{"compound": "tetragonal niobium arsenide", "space_group": "I41md, tetragonal", "method": "DFT-PBEsol", "unit-cell volume [Å³]": 137.2, "number of formula units Z": 4}
{"compound": "ZrTi2GeO8", "space_group": "P2", "method": "rigid-ion Morse (force field)", "cell volume [Å³]": 142.0, "number of atoms in the cell": 12}
{"compound": "Co2TeS", "space_group": "Pmmn", "method": "r2SCAN+rVV10", "cell volume V [Å³]": 127.2, "number of formula units Z": 2, "volume per atom [Å³]": 15.90}
{"compound": "orthorhombic AuNaGe", "space_group": "Imm2, orthorhombic", "method": "DFT-r2SCAN", "volume of the conventional unit cell (Z = 4) [Å³]": 240.8, "volume per atom [Å³]": 20.07}
{"compound": "Co9Ag2Cu", "space_group": "Pm", "method": "PET-OMat-S (machine-learned potential)", "volume of the conventional unit cell [Å³]": 145.4, "number of formula units Z": 1}
{"compound": "tetragonal Zn2Ag2Sr", "space_group": "I4/mmm, tetragonal", "method": "DFT-PBEsol", "unit cell volume (Z = 2) [Å³]": 209.9}
{"compound": "rhombohedral GST124", "space_group": "R3m, rhombohedral", "method": "rev-vdW-DF2", "unit cell volume (hexagonal axes, Z = 3) [Å³]": 679.5}
{"compound": "monoclinic Sn3Sb6Te11Se", "space_group": "Cm, monoclinic", "method": "r2SCAN+rVV10", "unit cell volume [Å³]": 1351, "number of formula units Z": 2, "volume per atom [Å³]": 32.16}